DFT results

Formula, Symmetry, Theory, Result
Cs₂Na₃TlO₄, P2₁/c, r²SCAN + SOC, spin splitting ΔEVB 0.00 meV; valence-band spin-splitting coefficient α 0.00 eV Å; conduction-band spin splitting 0.00 meV; spin-splitting coefficient α for conduction electrons 0.00 eV Å
KClO3 phase II, R3m, r²SCAN + SOC, spin splitting ΔEVB 0.00 meV; conduction-band spin splitting 0.00 meV
2H-molybdenum diselenide, -, r²SCAN + SOC, spin splitting ΔEVB 0.00 meV; valence-band spin-splitting coefficient α 0.00 eV Å; conduction-band spin splitting 0.00 meV; spin-splitting coefficient α for conduction electrons 0.00 eV Å
TlSrIO₆, P312, r²SCAN + SOC, spin splitting ΔEVB 24 meV; conduction-band spin splitting 0.00 meV
ε-silver vanadium oxide, -, r²SCAN + SOC, spin splitting ΔEVB 0.00 meV; valence-band spin-splitting coefficient α 0.00 eV Å; conduction-band spin splitting 0.00 meV; spin-splitting coefficient α for conduction electrons 0.00 eV Å
BaSeCl, Immm, r²SCAN + SOC, spin splitting ΔEVB 0.00 meV; valence-band spin-splitting coefficient α 0.00 eV Å; conduction-band spin splitting 0.00 meV; spin-splitting coefficient α for conduction electrons 0.00 eV Å
C12H2F8N2S4, P21/c, r²SCAN + SOC, spin splitting ΔEVB 0.00 meV; valence-band spin-splitting coefficient α 0.00 eV Å; conduction-band spin splitting 0.00 meV; spin-splitting coefficient α for conduction electrons 0.00 eV Å
C₆H₁₈Cl₂N₆Pt, P2₁/c, r²SCAN + SOC, spin splitting ΔEVB 0.00 meV; valence-band spin-splitting coefficient α 0.00 eV Å; conduction-band spin splitting 0.00 meV; spin-splitting coefficient α for conduction electrons 0.00 eV Å